First-principles data

## Ca3FeO12ScSi3 [Ia-3, No. 206]
r2SCAN+U results
formation energy: -3.3 eV atom⁻¹

## Nb6PdTa [I4/mmm, No. 139]
r²SCAN results
formation energy: -0.1 eV atom⁻¹

## LiLaSnTe3 [P21/m]
r2SCAN+rVV10 results
formation energy: -1.1 eV atom⁻¹

## L12 AlCu3
r²SCAN results
formation energy: -0.2 eV atom⁻¹
experiment: AlCu3 (phase not stated): formation enthalpy = -0.182 eV/atom (298 K)

## HfTiZn [P4/nmm]
GGA-PBEsol results
formation energy: -0.2 eV atom⁻¹

## Sn6TeSe [Pmmm], 1 + 1 superlattice
r²SCAN results
formation energy: -0.1 eV atom⁻¹

## Mo5Ti3 [C2/m, No. 12]
GGA-PBEsol results
formation energy: -0.1 eV atom⁻¹

## MgIr2Ge2 [P4/nmm]
r²SCAN results
formation energy: -0.4 eV atom⁻¹